DFT results

Crystal, Symmetry, System, Method, r2SCAN superconducting transition temperature from isotropic Eliashberg theory including any spin-orbit correction [K]
Zr11Al7, P-31m, spin-orbit: if heavy, isotropic Eliashberg theory in r²SCAN, 3.1